Computed values

revTPSS gives cubic BaCaScTiO6 (No. 216) a DOS within ~0.2 eV of E<sub>F</sub> of 0.578 states/eV per atom.

DFT (PBEsol) gives ordered Sn<sub>0.5</sub>Ge<sub>0.5</sub>Pb<sub>2</sub> (Cm) (-2% uniaxial strain along [010]) a DOS within ~0.2 eV of E<sub>F</sub> of 0.222 states/eV per atom, a strain energy E<sub>s</sub> of 1.459 meV/atom and an applied uniaxial stress (σ > 0 for tension) of -0.656 GPa.

AM05 gives the Mo-Co-Cu compound Mo<sub>2</sub>Co<sub>3</sub>Cu (P-6m2) a DOS within ~0.2 eV of E<sub>F</sub> of 1.099 states/eV per atom, a near-E<sub>F</sub> spin polarization of -2.98 % and a largest local spin magnetic moment μ<sub>spin</sub> of 0.812 μB.

LDA (VWN) predicts that CoP (cobalt monophosphide) (I4<sub>1</sub>md) has a DOS within ~0.2 eV of E<sub>F</sub> of 0.838 states/eV per atom and a mean Fermi speed of 2.799 10⁵ m/s.

vdW-DF-C09 predicts that the (101) surface of MgLa2Cu2 (P4/mbm) (5.2 Å film) has a DOS within ~0.2 eV of E<sub>F</sub> of 1.114 states/eV per atom.

HSE06 hybrid DFT gives hafnium aluminum nitride (Hf<sub>5</sub>Al<sub>2</sub>N<sub>3</sub>) (R-3m) (-1% uniaxial strain along [11-20]) a DOS within ~0.2 eV of E<sub>F</sub> of 0.264 states/eV per atom.

optPBE-vdW predicts that tantalum vanadium silicide (Ta<sub>5</sub>VSi<sub>4</sub>) (P4/m) has a DOS within ~0.2 eV of E<sub>F</sub> of 0.668 states/eV per atom.

r2SCAN meta-GGA gives lanthanum scandium bismuth antimonide (La<sub>3</sub>ScBiSb<sub>3</sub>) (Amm2) (on the lattice of La3YBiSb3) a DOS within ~0.2 eV of E<sub>F</sub> of 0.095 states/eV per atom.